Computed values

formula & space group & system & measured & theory & result \\
\hline
AlN & - & (10$\bar{1}$0)-oriented surface, 8.1 Å thick layer & AlN (P63mc): surface ionisation energy = 9.5 eV (air-exposed epitaxial film, unchanged after sputter and anneal, synchrotron ARUPS) & HSE06+D3(BJ)-ATM & surface ionization potential (IP) 6.3 eV \\
Th21As4O36 & P-6 & - & - & DFT-r2SCAN & theoretical bandgap energy 1.1 eV \\